First-principles data

Ca3PbS4 (calcium lead sulfide) (space group Pmmm) by optB86b-vdW => atomic volume 24 Å^3/atom
Fe5SiB2 (space group I4/mcm) by DFT (r2SCAN) => theoretical density 6.92 g/cc, energy relative to competing phases -3 meV atom⁻¹, cohesive energy 5.31 eV atom⁻¹, electronic DOS g(E_F) 0.52 per eV per atom
Be2GeON2 (space group Pmc2_1) by DFT (r2SCAN) => atomic volume 9 Å^3/atom
C5H4O2 (space group Pna2_1) by r2SCAN+rVV10 => nearest-neighbour C–H distance 1.08 Å, nearest-neighbour C–O distance 1.22 Å
Sr-Au-Ga-Sn compound SrAu2GaSn (space group I-4m2) by DFT (r2SCAN) => ε_2^inter(0.5 eV) 56, ε_2^inter(0.75 eV) 30, ε_2^inter(1 eV) 22, ε_2^inter(1.25 eV) 27, ε_2^inter(1.5 eV) 27, ε_2^inter(2 eV) 12
L10 VPt, +2% strain along the [001] axis, no transverse cell relaxation by PBEsol+D3(BJ)-ATM => lowest optical phonon frequency at Γ (imaginary shown as negative) 173.9 cm^-1
BaSi2P2 (space group P4_2mc) by r2SCAN + spin-orbit coupling (remark: The undoped crystal's own electrons and holes change the coefficient by 10 μV/K or more up to 10¹⁸ per cm³ at 900 K, and the second set's often at heavier doping and lower temperature too. Those values hang on the gap, and on giving electrons and holes the same relaxation time. r2SCAN usually makes a gap too narrow. HSE06 gives these bands a gap of 1.33 eV) => thermoelectric power of the undoped crystal at 600 K with density-of-states scattering 733 μV/K, thermoelectric power of the undoped crystal at 900 K with density-of-states scattering 488 μV/K
CsKGeSe3 (space group C2/m) by hybrid DFT (HSE06) => calculated E_g 2.4 eV
RbK2AuO2 (space group Pnnm) by DFT (r2SCAN) => effective hole mass parallel to a 12 m₀, effective mass of holes in the c direction 13 m₀, hole effective mass along the b axis 16 m₀
monoclinic hafnium oxide, La–Sc defect pair (La_Hf–Sc_Hf) by DFT (r2SCAN) (remark: the host may rearrange around La_Hf–Sc_Hf(+1); a lower state of La_Hf–Sc_Hf(+1) may be missing; the host may rearrange around La_Hf–Sc_Hf(0)) => ε(0/+) − E_v 0.00 eV
C4H5ClN2O4 (space group P2_1/c) by r2SCAN+rVV10 => electron mass 2° off the a-axis 5.2 m₀, electron effective mass along b 10 m₀, electron effective mass in a direction tilted 2 degrees from the perpendicular to the ab plane 38 m₀
La2B5 (lanthanum boride) (space group C2/c) by DFT (r2SCAN) => Bader partial charge averaged over La sites 1.32 e, Bader partial charge averaged over B sites -0.53 e
Mg-Cu-Zn compound Mg3Cu2Zn7 (space group R-3m) by DFT (r2SCAN) => elastic shear modulus 53.8 GPa, elastic modulus (E) 134 GPa, lateral contraction ratio ν 0.24, theoretical density 5.93 g/cc, bulk modulus −V(∂P/∂V) 85.5 GPa, A^U 0.11
BeTe(001) covered by Zr5Ge3 by r2SCAN with HSE06 band edges (remark: this method failed its lab check) => n-type barrier height 1.55 eV, p-type barrier height 0.86 eV
palmierite-type barium phosphate by r2SCAN shifted to the HSE06 gap => zero-frequency electronic refractive index 1.74, optical permittivity ε_opt 3.04, n(589 nm) 1.76, long-wavelength Δn 0.004, birefringence (λ = 589 nm) 0.004, Abbe number V_d 66 [lab value: refractive index = 1.514 (at 589 nm, least principal value)]
W3Se2Te4 (space group P-6m2), Sb on the Se site (Sb_Se), substitution level 1/8 by rVV10 => calculated maximum gap around the Fermi energy 0.517 eV, calculated energy gap between occupied and unoccupied states 0.000 eV